DFT results

In experiments on AgAlO2 (β, cristobalite type), the band gap is 2.95 eV. With PBE0, we obtain for AgAlO2 (P63/mmc) a computed largest energy gap near the Fermi level of 3.690 eV and a computed occupied-unoccupied gap of 3.690 eV.
Calculations on Sb on the Se site in trigonal Th2N2Se (P-3m1) (1-in-6 replacement) with r²SCAN+D4 yield a computed largest energy gap near the Fermi level of 0.990 eV and a computed occupied-unoccupied gap of 0.000 eV.
Calculations on monoclinic Zn6SeTe5 (Cm) with DD-r²SCANH yield a computed largest energy gap near the Fermi level of 2.217 eV and a computed occupied-unoccupied gap of 2.217 eV.
Calculations on LiCd2AlSe4 (I-4) with PBEsol0 yield a computed largest energy gap near the Fermi level of 3.238 eV and a computed occupied-unoccupied gap of 3.238 eV.